r2SCAN+U predicts that cubic CaFe3Ti4O12 [Im-3] has a nearest neighbours (Ti–O) of 1.96 Å, a nearest neighbours (Fe–O) of 2.06 Å and a nearest neighbours (Ca–O) of 2.64 Å.
r2SCAN gives CdRh2O4 [Fd-3m] a highest phonon frequency of 629 cm-1, a mean phonon frequency of 374 cm-1, a Debye temperature of the mean phonon frequency of 717 K, a widest phonon gap of 54 cm-1, a zero point energy of 69.5 meV/atom and an isochoric specific heat at 298 K of 0.341 J/(g K).
r2SCAN+rVV10 with HSE06 band edges predicts that fluorine on the tellurium site (F_Te) in monoclinic MgCdTe2 [Cm] (site at 0.07 0 0.69, multiplicity 2, Wyckoff letter a) has a transition level above valence band (+1/-1) of 1.55 eV and a transition level below conduction band (+1/-1) of 0.84 eV.
r2SCAN predicts that tetragonal LaRhPtP [P4/nmm] has a wavelength (dip in reflectance) of 570 nm and a reflectance (dip in reflectance) of 37 %.
r2SCAN+U gives monoclinic GdMnTeO6 [C2/c] a mean Bader charge (Gd) of 2.30 e, a mean Bader charge (Mn) of 1.85 e, a mean Bader charge (Te) of 3.44 e and a mean Bader charge (O) of -1.27 e.
r2SCAN+rVV10 gives triclinic C26H30Co2N16O6 [P-1] an electron mass within layers of 14 m_e, an electron density of states mass of 11 m_e, an effective density of conduction states at 300 K of 8.8e+20 per cm³, a distance to the next conduction band of its spin of 0.15 eV, a distance to the conduction bottom of the other spin of 0.00 eV and a hole mass of 19 m_e.
r2SCAN+rVV10 predicts that monoclinic Sr6Bi2AsP [P21/c] has a shear modulus of 17.2 GPa, a Young's modulus of 44.0 GPa, a Poisson ratio of 0.28, a density of 4.64 g/cm³, a hydrostatic bulk modulus of 33.4 GPa and a universal anisotropy index of 0.22.
HSE06 + SOC predicts that CB electrons in monoclinic NaGaCr2O8 [C2/m] has a Seebeck coefficient at 300 K (doping 1e+18 per cm³) of -677 μV/K, a Seebeck coefficient at 300 K (doping 1e+19 per cm³) of -479 μV/K, a Seebeck coefficient at 300 K (doping 1e+20 per cm³) of -284 μV/K and a Seebeck coefficient at 300 K (doping 1e+21 per cm³) of -114 μV/K.
r2SCAN+rVV10 gives TiMnTe4 [P-3m1] (+1.5% shear strain between [11-20] and [0001]) a magnetic moment of 0.5 μB/atom.
r2SCAN gives eta-Mn3N2 a compliances at 0 K (S11 + S12) of 3.33 1/TPa, a compliances at 0 K (S13) of -0.51 1/TPa and a compliances at 0 K (S33) of 3.00 1/TPa.
r2SCAN predicts that orthorhombic LaCe2Pd2Cu2Si4 [Immm] has an electrons per atom (filled shells, La 5d) of 2.1, a band centre from the Fermi level (filled shells, La 5d) of -2.46 eV, an electrons per atom (filled shells, La 4f) of 0.2, a band centre from the Fermi level (filled shells, La 4f) of -1.76 eV, an electrons per atom (filled shells, Ce 5d) of 2.2 and a band centre from the Fermi level (filled shells, Ce 5d) of -2.54 eV.
r2SCAN with HSE06's shift gives glassy Zn0.62Ga0.17Si0.12In0.09O1.25 (remark: a learned potential made the glass) a refractive index at 633 nm of 1.928.
SevenNet-l3i5 (machine-learned potential) predicts that trigonal Co2In3 [P-3m1] (remark: without LO-TO splitting) has a highest zone-center phonon of 210 cm-1.
r2SCAN+rVV10 predicts that Na2S(110) on top of cubic LaAlO3(110) has a work of separation of 0.65 J/m², a shortest distance across of 2.28 Å and an interface dipole of -0.46 eV.
r2SCAN+rVV10 predicts that tetragonal BaSc2Sb2 [I4/mmm] has a volume of 31 Å³/atom.
HSE06 + SOC gives CB electrons in cubic Ba6HfO8 [Fm-3m] a Seebeck coefficient at 300 K (doping 1e+18 per cm³) of -428 μV/K, a Seebeck coefficient at 300 K (doping 1e+19 per cm³) of -236 μV/K, a Seebeck coefficient at 300 K (doping 1e+20 per cm³) of -83 μV/K and a Seebeck coefficient at 300 K (doping 1e+21 per cm³) of -51 μV/K.